{"compound": "W3Mo", "space_group": "Immm, #71", "method": "PET-OMAD-S (machine-learned potential)", "volume of the unit cell [Å³]": 124.9, "number of formula units Z": 2, "volume per atom [Å³]": 15.61}
{"compound": "VTiCN", "space_group": "R3m, #160", "method": "DFT-PBEsol", "volume of the unit cell (hexagonal axes) [Å³]": 108.9, "number of formula units Z": 3}
{"compound": "wurtzite magnesium telluride", "space_group": "P6_3mc, #186", "method": "DFT (LDA)", "volume of the unit cell (Z = 2) [Å³]": 130.1}
{"compound": "NdBO3", "space_group": "P-1", "method": "r²SCAN+rVV10", "volume of the unit cell (Z = 4) [Å³]": 237.8, "volume per atom [Å³]": 11.89}
{"compound": "CmRuCu", "space_group": "Imma", "method": "DFT-r2SCAN", "volume of the unit cell (12 atoms) [Å³]": 206.2}
{"compound": "Pb2HfNbO6", "space_group": "P4/mmm", "method": "DFT-r2SCAN", "volume of the unit cell (Z = 1) [Å³]": 137.5}
{"compound": "Ca2Pt3CuSn4", "space_group": "P-4m2, #115", "method": "DFT-r2SCAN", "volume of the unit cell [Å³]": 220.7, "number of atoms in the cell": 10, "volume per atom [Å³]": 22.07}
{"compound": "Ba3Rh2CuAs3", "space_group": "P-62m, #189", "method": "DFT-r2SCAN", "volume of the unit cell (9 atoms) [Å³]": 227.9, "volume per atom [Å³]": 25.32}
{"compound": "Ti2Ge", "space_group": "P-62m, #189", "method": "DFT-r2SCAN", "volume of the unit cell (Z = 3) [Å³]": 146.2}
{"compound": "Sr2Br3Cl", "space_group": "P-4m2, #115", "method": "DFT-PBEsol", "volume of the unit cell [Å³]": 188.1, "number of formula units Z": 1}
{"compound": "InNbO4 (indium orthoniobate)", "space_group": "P2_12_12, #18", "method": "DFT-r2SCAN", "volume of the unit cell [Å³]": 145.8, "number of atoms in the cell": 12, "volume per atom [Å³]": 12.15}
{"compound": "Eu2H2ICl", "space_group": "P4mm, #99", "method": "DFT-r2SCAN", "volume of the unit cell (Z = 1) [Å³]": 132.7}
{"compound": "Cu (copper)", "method": "DFT-PBE", "volume of the unit cell (4 atoms) [Å³]": 47.53}
{"compound": "Li2FeO2", "space_group": "C2/m, #12", "method": "r²SCAN+U", "volume of the unit cell [Å³]": 179.0, "number of formula units Z": 4, "volume per atom [Å³]": 8.950}
{"compound": "Hf3Ru3GeSi2", "space_group": "P-62m, #189", "method": "DFT-r2SCAN", "volume of the unit cell [Å³]": 142.2, "number of atoms in the cell": 9}
{"compound": "demicheleite-(Cl) (bismuth sulfide chloride)", "method": "vdW-DF3-opt2", "volume of the unit cell [Å³]": 306.4, "number of formula units Z": 4}